formula & space group & method & result & measured \\
\hline
Al$_4$NiZr$_2$Si$_2$ & No. 139 & PBE & ρ$_{calc}$ 4.53 g cm⁻³; signed distance to the hull of all other phases (positive above) 66 meV/atom; cohesion energy 4.99 eV/atom; DOS(E$_F$) 0.35 per eV per atom & - \\
TiC$_2$ & No. 191 & PBEsol & ρ$_{calc}$ 5.183 g cm⁻³; average nearest-neighbor distance ⟨d$_{NN}$⟩ 1.833 angstrom; lattice parameter a 2.661 angstrom; unit cell dimension c 3.756 angstrom; ⟨d⟩ from the C site to its 3 NNs 1.536 angstrom & - \\
Co$_2$Sr$_3$O$_5$Cl$_2$ & No. 68 & r2SCAN+U & ρ$_{calc}$ 4.76 g cm⁻³ & - \\
Al$_5$NiTi$_3$ & No. 74 & r2SCAN & ρ$_{calc}$ 4.11 g cm⁻³; signed distance to the hull of all other phases (positive above) 16 meV/atom; cohesion energy 4.58 eV/atom; DOS(E$_F$) 0.62 per eV per atom & - \\
EuCO$_3$ & No. 59 & r2SCAN+rVV10 & ρ$_{calc}$ 6.27 g cm⁻³; signed distance to the hull of all other phases (positive above) 71 meV/atom; cohesion energy 6.10 eV/atom & - \\
NaBF$_4$ & No. 82 & PBE & ρ$_{calc}$ 1.36 g cm⁻³; signed distance to the hull of all other phases (positive above) 26 meV/atom; cohesion energy 4.92 eV/atom & NaBF4 (Cmcm): density 2.47 g/cm³ (293.15 K) \\
Sn$_3$Bi$_2$I$_6$ & No. 166 & r2SCAN+rVV10 & ρ$_{calc}$ 5.80 g cm⁻³; signed distance to the hull of all other phases (positive above) 20 meV/atom; cohesion energy 2.61 eV/atom & - \\
GaCuHf & No. 194 & r2SCAN & ρ$_{calc}$ 10.80 g cm⁻³; cohesion energy 4.79 eV/atom; DOS(E$_F$) 0.62 per eV per atom & - \\
NaH2P3O6F6 & Cc & r2SCAN+rVV10 & ρ$_{calc}$ 2.15 g cm⁻³; cohesion energy 4.54 eV/atom & - \\
Au2P3 & C2/m & r2SCAN & ρ$_{calc}$ 8.42 g cm⁻³; cohesion energy 3.57 eV/atom; DOS(E$_F$) 0.02 per eV per atom & - \\
A15 Cr$_3$Si & - & PBE & ρ$_{calc}$ 6.65 g cm⁻³; cohesion energy 4.57 eV/atom; DOS(E$_F$) 0.69 per eV per atom & density 6.52 g/cm³ (A15, pycnometric) \\
CrO$_5$As & No. 9 & r2SCAN+U & ρ$_{calc}$ 3.46 g cm⁻³ & - \\